Simulation summary

Ga6Sr5O14 (space group P21/c) was studied in r2SCAN with the gap of HSE06, with independent particles, where its extinction coefficient k of the film at 193 nm equals 0.27 and its film refractive index at 193 nm equals 2.07.
GaPd5Se (space group P4/mmm) was studied in r2SCAN, with independent particles, where its extinction coefficient k of the film at 193 nm equals 1.51 and its film refractive index at 193 nm equals 1.73.
Within r2SCAN+rVV10, with independent particles, InBiS2 (space group I-42d) is found to have an extinction coefficient k of the film at 193 nm of 1.36 and a film refractive index at 193 nm of 1.77.
Within r2SCAN with the gap of HSE06, with independent particles, CoTiO3 (space group R-3) is found to have an extinction coefficient k of the film at 193 nm of 0.67, a film refractive index at 193 nm of 2.28 and an absorber thickness for OD = 3 at λ = 193 nm of 155 nm.
Within r2SCAN, with independent particles, MnNi4Ga2Al (space group R-3m) is found to have an extinction coefficient k of the film at 193 nm of 2.12, a film refractive index at 193 nm of 1.97 and an absorber thickness for OD = 3 at λ = 193 nm of 50 nm.
Within r2SCAN+U with the gap of HSE06, with independent particles, Ni3ZnB4O10 (space group P1) is found to have an extinction coefficient k of the film at 193 nm of 0.27 and a film refractive index at 193 nm of 2.01.
Within r2SCAN, with independent particles, Ir2USi2 (space group I4/mmm) is found to have an extinction coefficient k of the film at 193 nm of 1.98 and a film refractive index at 193 nm of 2.38.
BiSbTe2S (space group R3m) was studied in r2SCAN+rVV10 with the gap of HSE06, with independent particles, where its extinction coefficient k of the film at 193 nm equals 1.37 and its film refractive index at 193 nm equals 0.82.